When monoclinic Eu2O3 is calculated with r2SCAN meta-GGA (remark: may be too low, without LO-TO splitting), the highest phonon frequency is 515 cm-1.
We ran r2SCAN meta-GGA on ZnPt2RhO6 (Cmmm) (remark: has imaginary modes; may be too low, without LO-TO splitting) and found that its highest phonon frequency is 746 cm-1.
We ran r2SCAN+rVV10 on Bi3InSe6 (R3m, rhombohedral) and found that its highest phonon frequency is 193 cm-1, its highest longitudinal phonon frequency at gamma is 193 cm-1, its mean phonon frequency is 108 cm-1, its Debye temperature of the mean phonon frequency is 207 K, its widest phonon gap is 0 cm-1 and its zero point energy is 20.1 meV/atom.
We ran r2SCAN meta-GGA on CaMg6ZnO8 (P4/mmm, tetragonal) and found that its highest phonon frequency is 719 cm-1, its highest longitudinal phonon frequency at gamma is 712 cm-1, its mean phonon frequency is 355 cm-1, its Debye temperature of the mean phonon frequency is 681 K, its widest phonon gap is 17 cm-1 and its zero point energy is 66.0 meV/atom.
When EuSnSbO6 (P312, trigonal) is calculated with r2SCAN meta-GGA, the highest phonon frequency is 679 cm-1, the highest longitudinal phonon frequency at gamma is 678 cm-1, the mean phonon frequency is 361 cm-1, the Debye temperature of the mean phonon frequency is 692 K, the widest phonon gap is 57 cm-1 and the zero point energy is 67.1 meV/atom.
When CaAl2P2 (P63/mmc, hexagonal) is calculated with r2SCAN meta-GGA, the highest phonon frequency is 450 cm-1, the mean phonon frequency is 255 cm-1, the Debye temperature of the mean phonon frequency is 490 K, the widest phonon gap is 0 cm-1, the zero point energy is 47.5 meV/atom and the isochoric specific heat at 298 K is 0.696 J/(g K).
We ran r2SCAN+rVV10 on SrSnOTe (Pnma, orthorhombic) and found that its highest phonon frequency is 574 cm-1, its mean phonon frequency is 171 cm-1, its Debye temperature of the mean phonon frequency is 327 K, its widest phonon gap is 162 cm-1, its zero point energy is 31.7 meV/atom and its isochoric specific heat at 298 K is 0.263 J/(g K).
When SrPO3F (P21/c, monoclinic) is calculated with r2SCAN meta-GGA, the highest phonon frequency is 1257 cm-1, the highest longitudinal phonon frequency at gamma is 1257 cm-1, the mean phonon frequency is 433 cm-1, the Debye temperature of the mean phonon frequency is 832 K, the widest phonon gap is 209 cm-1 and the zero point energy is 80.6 meV/atom.
We ran r2SCAN+rVV10 on Cs4BiSbCl12 (I41/amd, tetragonal) and found that its highest phonon frequency is 341 cm-1, its highest longitudinal phonon frequency at gamma is 340 cm-1, its mean phonon frequency is 129 cm-1, its Debye temperature of the mean phonon frequency is 247 K, its widest phonon gap is 30 cm-1 and its zero point energy is 24.0 meV/atom.
When LaRhIn (P-62m, hexagonal) is calculated with r2SCAN meta-GGA, the highest phonon frequency is 179 cm-1, the mean phonon frequency is 96 cm-1, the Debye temperature of the mean phonon frequency is 184 K, the widest phonon gap is 11 cm-1, the zero point energy is 17.9 meV/atom and the isochoric specific heat at 298 K is 0.206 J/(g K).
We ran r2SCAN+rVV10 on ReO3Cl (P21/c, monoclinic) and found that its highest phonon frequency is 1045 cm-1, its mean phonon frequency is 360 cm-1, its Debye temperature of the mean phonon frequency is 691 K, its widest phonon gap is 512 cm-1, its zero point energy is 67.0 meV/atom and its isochoric specific heat at 298 K is 0.351 J/(g K).
When Zn2MnPd2O8 (C2/m, monoclinic) is calculated with r2SCAN meta-GGA, the highest phonon frequency is 695 cm-1, the highest longitudinal phonon frequency at gamma is 689 cm-1, the mean phonon frequency is 384 cm-1, the Debye temperature of the mean phonon frequency is 736 K, the widest phonon gap is 16 cm-1 and the zero point energy is 71.4 meV/atom.